Simulation summary

β-HfB₂O₅ (T = 600 K) was studied in DFT (r2SCAN), where its median mean free path of heat-carrying phonons equals 44 nm, its thermal-conductivity-weighted median phonon group velocity equals 4.1 km/s and its median τph (heat carriers) equals 11 ps.
CrGaSe₃ (Pnma, #62) (T = 300 K) was studied in DFT (r2SCAN), where its median mean free path of heat-carrying phonons equals 100 nm, its thermal-conductivity-weighted median phonon group velocity equals 1.9 km/s and its median τph (heat carriers) equals 49 ps.
delta1-ZnLiPO₄ (T = 600 K) was studied in DFT (r2SCAN), where its median mean free path of heat-carrying phonons equals 34 nm, its thermal-conductivity-weighted median phonon group velocity equals 2.8 km/s and its median τph (heat carriers) equals 11 ps.
Within DFT (r2SCAN), CdCu₂SiSeS₃ (Cm, #8) (T = 600 K) is found to have a median mean free path of heat-carrying phonons of 62 nm, a thermal-conductivity-weighted median phonon group velocity of 2.4 km/s and a median τph (heat carriers) of 22 ps.
NaGdMgWO6 (P21) (at 300 K) was studied in DFT (r2SCAN), where its median mean free path of heat-carrying phonons equals 55 nm, its thermal-conductivity-weighted median phonon group velocity equals 2.9 km/s and its median τph (heat carriers) equals 16 ps.
Within r2SCAN+rVV10, CdIn4Sb4Se (R3m) (at 600 K) is found to have a median mean free path of heat-carrying phonons of 68 nm, a thermal-conductivity-weighted median phonon group velocity of 1.8 km/s and a median τph (heat carriers) of 38 ps.
ZrTe₃ (P2₁/m, #11) (T = 600 K) was studied in r2SCAN+rVV10, where its median mean free path of heat-carrying phonons equals 17 nm, its thermal-conductivity-weighted median phonon group velocity equals 1.8 km/s and its median τph (heat carriers) equals 8.5 ps.
Within DFT (r2SCAN), MgCa₄Si₂N₆ (Fddd, #70) (T = 600 K) is found to have a median mean free path of heat-carrying phonons of 2.0 nm, a thermal-conductivity-weighted median phonon group velocity of 3.3 km/s and a median τph (heat carriers) of 0.60 ps.
2H-FeCuO₂ (T = 300 K) was studied in r2SCAN+U, where its median mean free path of heat-carrying phonons equals 110 nm, its thermal-conductivity-weighted median phonon group velocity equals 3.9 km/s and its median τph (heat carriers) equals 24 ps.
ThSrP₂S₈ (P4₂/mbc, #135) (T = 300 K) was studied in r2SCAN+rVV10, where its median mean free path of heat-carrying phonons equals 84 nm, its thermal-conductivity-weighted median phonon group velocity equals 2.1 km/s and its median τph (heat carriers) equals 31 ps.
CuLaTeS (P2₁/c, #14) (T = 300 K) was studied in DFT (r2SCAN), where its median mean free path of heat-carrying phonons equals 28 nm, its thermal-conductivity-weighted median phonon group velocity equals 2.0 km/s and its median τph (heat carriers) equals 13 ps.
CuMg₂Ca₂P₃ (P6₃/mmc, #194) (T = 300 K) was studied in DFT (r2SCAN), where its median mean free path of heat-carrying phonons equals 19 nm, its thermal-conductivity-weighted median phonon group velocity equals 2.9 km/s and its median τph (heat carriers) equals 7.0 ps.